crystal  symmetry  functional  remark  total spin moment [μB per formula unit]
tetragonal Zr3Sn  I-4, tetragonal  DFT-r2SCAN  -  0.00
hexagonal MgNi5Ge3  P63/mcm, hexagonal  DFT-r2SCAN  -  0.00
L10 NiFe  P4/mmm  optPBE-vdW  -  3.25
orthorhombic MgMnV(BO3)2  Pnn2, orthorhombic  DFT-r2SCAN  -  2.00
AgIrS2  P21/m  r2SCAN+rVV10  -  0.00
tetragonal ZrMnCoSi2  I-4m2, tetragonal  DFT-r2SCAN  -  4.48
rhombohedral MgCoSn2O6  R3, rhombohedral  r2SCAN+rVV10  another spin order may be lower  3.0
In4SeS5  Pmmn  r2SCAN+rVV10  -  0.00